Calculated properties

Ni₂Pt₄PdMnFe₄ (#99) was studied in HSE06, where its cell volume (Z = 1) equals 166.0 Å³.